DFT results

C₂H₈ClN₅O in P1̄ was studied in r2SCAN+D3(BJ), where its lattice parameter a equals 6.102 angstrom, its lattice parameter b equals 6.136 angstrom, its unit-cell edge length c equals 8.744 angstrom, its ρ equals 1.602 g/cm³, its average nearest-neighbour interatomic distance equals 1.140 angstrom and its minimum first-shell coordination distance d_min of N equals 1.019 angstrom. Within DFT (PBEsol), Fe₃Co₂PtNi₂ in Fmmm is found to have a lattice parameter a of 7.017 angstrom, a lattice parameter b of 7.161 angstrom, a unit-cell edge length c of 7.282 angstrom, a ρ of 10.85 g/cm³ and an average nearest-neighbour interatomic distance of 2.507 angstrom. Within optB88-vdW, rock-salt CaO is found to have a lattice parameter a of 4.795 angstrom. In experiments on it, a = 4.8 Å (sodium chloride structure, 298 K). Mg3Cd in P63/mmc was studied in SCAN, where its lattice parameter a equals 6.210 angstrom and its unit-cell edge length c equals 5.022 angstrom. Experimentally, it has a = 6.26, c = 5.07 Å (D0_19, phase below 160 °C). CdAg2Zn in C2/m was studied in r2SCAN meta-GGA, where its lattice parameter a equals 6.036 angstrom, its lattice parameter b equals 6.033 angstrom, its unit-cell edge length c equals 3.779 angstrom, its ρ equals 9.497 g/cm³, its average nearest-neighbour interatomic distance equals 2.846 angstrom and its average nearest-neighbor distance around Cd (CN = 12) equals 2.906 angstrom. Mg2HgZn2Se5 in R3m was studied in HSE06 hybrid DFT, where its lattice parameter a equals 4.163 angstrom, its unit-cell edge length c equals 51.27 angstrom, its ρ equals 5.016 g/cm³ and its average nearest-neighbour interatomic distance equals 2.529 angstrom. ferroelectric LiNbO₃ was studied in vdW-DF2, where its lattice parameter a equals 5.236 angstrom and its unit-cell edge length c equals 14.222 angstrom. Measurements on it find a = 5.148, c = 13.863 Å (hexagonal axes). Within r2SCAN meta-GGA, Hf₂Fe₂IrRhAl₂ in P4̄m2 is found to have a lattice parameter a of 4.337 angstrom, a unit-cell edge length c of 6.135 angstrom, a ρ of 11.77 g/cm³, an average nearest-neighbour interatomic distance of 2.650 angstrom and an average nearest-neighbor distance around Al (CN = 8) of 2.656 angstrom. LiMgCu12Al2 in Imm2 (-0.8% biaxial strain in the (010) plane) was studied in r2SCAN meta-GGA, where its lattice parameter a equals 5.125 angstrom, its lattice parameter b equals 8.485 angstrom, its unit-cell edge length c equals 8.841 angstrom, its ρ equals 7.323 g/cm³, its average nearest-neighbour interatomic distance equals 2.525 angstrom and its minimum first-shell coordination distance d_min of Li equals 2.519 angstrom. CaMgTi4O8 in Amm2 was studied in r2SCAN meta-GGA, where its lattice parameter a equals 9.997 angstrom, its lattice parameter b equals 2.965 angstrom, its unit-cell edge length c equals 9.659 angstrom, its ρ equals 4.453 g/cm³ and its average nearest-neighbour interatomic distance equals 2.036 angstrom. Within r2SCAN meta-GGA, a Na substitutional on Rb (NaRb) in α-RbN₃ (1/8 substitution) is found to have a lattice parameter a of 6.232 angstrom, a unit-cell edge length c of 7.321 angstrom, a ⟨dNN⟩ (dopant site, 8-fold coordination) of 2.843 angstrom and a relative change in mean atomic volume of -4.082 %. Within r2SCAN meta-GGA, an Ir substitutional on Pb (IrPb) in PbO₂ in Pnma (1/8 substitution) (remark: doubtful) is found to have a lattice parameter a of 8.188 angstrom. Ti₇Ni₃ in P6₃mc was studied in r2SCAN meta-GGA, where its lattice parameter a equals 7.876 angstrom, its unit-cell edge length c equals 5.648 angstrom, its ρ equals 5.595 g/cm³, its average nearest-neighbour interatomic distance equals 2.459 angstrom and its closest atom–atom distance equals 2.402 angstrom. Experimentally, Ti7Ni3 (amorphous) has a density of 5.54 g/cm³. Within r2SCAN meta-GGA, Tl2PBi in I-42d is found to have a lattice parameter a of 6.506 angstrom, a unit-cell edge length c of 12.75 angstrom, a ρ of 7.982 g/cm³, an average nearest-neighbour interatomic distance of 2.728 angstrom, a minimum first-shell coordination distance d_min of Tl of 2.648 angstrom and a maximum first-shell bond length around thallium of 2.967 angstrom. Within r2SCAN meta-GGA, Cs₃Au₂Br in Immm (external pressure of 3 GPa) is found to have a lattice parameter a of 4.136 angstrom, a lattice parameter b of 6.828 angstrom, a unit-cell edge length c of 16.53 angstrom, a ρ of 6.205 g/cm³, an average nearest-neighbour interatomic distance of 3.414 angstrom and a minimum first-shell coordination distance d_min of Br of 3.414 angstrom. potassium red bronze (KMo₃O₉) was studied in optB88-vdW, where its lattice parameter a equals 14.341 angstrom, its lattice parameter b equals 7.716 angstrom, its unit-cell edge length c equals 6.415 angstrom and its angle β between lattice vectors a and c equals 92.47 °.